| Compound | Space group | Theory | Bulk modulus [GPa] |
|---|---|---|---|
| Nb6RuPt | Pm-3 | DFT-r2SCAN | 220 |
| Pb(IO3)2 | P21 | r2SCAN+rVV10 | 36 |
| Ti2TaNb | F-43m | DFT-r2SCAN | 143 |
| BaMgO2 | Pnma | PET-OMat-S (machine-learned potential) | 84 |
| Nb3AlC | Cmcm | DFT-r2SCAN | 198 |
| VReCoPt | P2/m | DFT-r2SCAN | 301 |
| SrCuNb2O6F | I-4m2 | DFT-r2SCAN | 101 |
| Y2MoO5 | Pnma | r2SCAN+U | 199 |